Simulation summary

Calculations on Au1 Ga5 Rh6 in Cmmm, #65 with DFT-r2SCAN yield an unscreened Drude plasma frequency ħω_p of 4.13 eV, a lowest of the three principal unscreened plasma energies of 3.93 eV, a first (lowest) plasmon energy of 18.56 eV, a total solar absorptance of an opaque surface of 46 %, a visible light transmittance of a 10 nm film of 24 % and a hyperbolic window width of 0.00 eV. Calculations on K1 S2 Zr1 in R-3m, #166 with DFT-r2SCAN yield an unscreened Drude plasma frequency ħω_p of 3.65 eV, a lowest of the three principal unscreened plasma energies of 1.06 eV, a first (lowest) plasmon energy of 1.74 eV, an interband threshold energy Eib of 2.65 eV, an energy width of the transparent range above the plasmon of 0.90 eV and a total solar absorptance of an opaque surface of 63 %. With DFT-r2SCAN, we obtain for Si3 Sr1 Y1 in Cmcm, #63 an unscreened Drude plasma frequency ħω_p of 3.34 eV, a lowest of the three principal unscreened plasma energies of 2.29 eV, a first (lowest) plasmon energy of 14.25 eV, a plasmonic quality factor −ε1/ε2 at 633 nm of 0.17, a total solar absorptance of an opaque surface of 48 % and a visible light transmittance of a 10 nm film of 45 %. Calculations on Pd5 Se2 in C2/c, #15 with DFT-r2SCAN yield an unscreened Drude plasma frequency ħω_p of 2.72 eV, a lowest of the three principal unscreened plasma energies of 2.56 eV, a plasmonic quality factor −ε1/ε2 at 633 nm of 0.23, a total solar absorptance of an opaque surface of 41 %, a visible light transmittance of a 10 nm film of 32 % and an interband ε2 averaged over 800–2500 nm of 44. With DFT-r2SCAN, we obtain for Ag2 Al7 La2 Sr1 in R-3m, #166 an unscreened Drude plasma frequency ħω_p of 3.96 eV, a lowest of the three principal unscreened plasma energies of 3.47 eV, a first (lowest) plasmon energy of 12.73 eV, a plasmonic quality factor −ε1/ε2 at 633 nm of 0.14, a total solar absorptance of an opaque surface of 38 % and a visible light transmittance of a 10 nm film of 16 %. With DFT-r2SCAN, we obtain for Ag1 Au1 Pd1 in C2/m, #12 an unscreened Drude plasma frequency ħω_p of 6.23 eV, a lowest of the three principal unscreened plasma energies of 5.50 eV, a plasmonic quality factor −ε1/ε2 at 633 nm of 0.41, a total solar absorptance of an opaque surface of 35 %, a visible light transmittance of a 10 nm film of 28 % and a hyperbolic window width of 0.00 eV. With DFT-r2SCAN, we obtain for Sc4SbAs2Se in P2/m an unscreened Drude plasma frequency ħω_p of 3.57 eV, a lowest of the three principal unscreened plasma energies of 3.45 eV, a first (lowest) plasmon energy of 17.22 eV, a total solar absorptance of an opaque surface of 61 %, a visible light transmittance of a 10 nm film of 38 % and a hyperbolic window width of 0.00 eV. With r2SCAN+rVV10, we obtain for K2 S1 Te1 Tl1 in P21/m, #11 an unscreened Drude plasma frequency ħω_p of 2.78 eV, a lowest of the three principal unscreened plasma energies of 0.12 eV, a first (lowest) plasmon energy of 1.84 eV, an interband threshold energy Eib of 1.93 eV, an energy width of the transparent range above the plasmon of 0.09 eV and a total solar absorptance of an opaque surface of 69 %. Calculations on Co1 La1 Mg3 in P21/m, #11 with DFT-r2SCAN yield an unscreened Drude plasma frequency ħω_p of 2.42 eV, a lowest of the three principal unscreened plasma energies of 1.91 eV, a first (lowest) plasmon energy of 12.75 eV, a plasmonic quality factor −ε1/ε2 at 633 nm of 0.33, a total solar absorptance of an opaque surface of 36 % and a visible light transmittance of a 10 nm film of 21 %. Calculations on Al1 Ga3 Ir4 La2 in P-4m2, #115 with DFT-r2SCAN yield an unscreened Drude plasma frequency ħω_p of 3.79 eV, a lowest of the three principal unscreened plasma energies of 3.30 eV, a first (lowest) plasmon energy of 14.14 eV, a total solar absorptance of an opaque surface of 43 %, a visible light transmittance of a 10 nm film of 20 % and a hyperbolic window width of 0.00 eV. Calculations on Ir2 Sc3 Y1 in Pmc21, #26 with DFT-r2SCAN yield an unscreened Drude plasma frequency ħω_p of 1.95 eV, a lowest of the three principal unscreened plasma energies of 1.86 eV, a first (lowest) plasmon energy of 12.45 eV, a total solar absorptance of an opaque surface of 48 %, a visible light transmittance of a 10 nm film of 29 % and a hyperbolic window width of 0.00 eV. With DFT-r2SCAN, we obtain for YNi2Ge in Pnma an unscreened Drude plasma frequency ħω_p of 2.37 eV, a lowest of the three principal unscreened plasma energies of 1.74 eV, a first (lowest) plasmon energy of 15.57 eV, a plasmonic quality factor −ε1/ε2 at 633 nm of 0.12, a total solar absorptance of an opaque surface of 44 % and a visible light transmittance of a 10 nm film of 24 %.